{"compound": "AgPbTeI", "space_group": "P3m1", "method": "HSE06 with spin-orbit coupling", "HSE06 overall share of conduction-band-edge spins along a single axis [%]": 50, "direct–fundamental bandgap difference ΔE_g in HSE06 with SOC [eV]": 0.04, "HSE06 VBM valley splitting [meV]": 0.000}